Calculated properties

Crystal; Case; Method; Remark; Result
germanium replacing silicon at the interface between NiSi2(001) and Si(001); 0.84 x 10^14 cm^-2; r2SCAN; "an idealized interface; this method failed its lab check"; "segregation energy (from the interior of Si) 0.00 eV; segregation energy (from the interior of NiSi2) -0.55 eV; shift of the electron barrier (doped less clean) -0.01 eV"
Cl interstitial at the NiGe/Ge interface with NiGe(001) ∥ Ge(001); 1.03 x 10^14 cm^-2; r2SCAN; "another sort of site lies lower; the contact is strongly strained; an idealized interface; this method failed its lab check"; "segregation energy (from the interior of Ge) -2.48 eV; segregation energy (from the interior of NiGe) -3.44 eV; partition energy (inside NiGe less inside Ge) 0.96 eV"